First-principles data

[r²SCAN] thallium neptunium oxide (TlNpO3) [P4/mbm, no. 127]: unit cell volume = 163.5 Å³, number of formula units Z = 2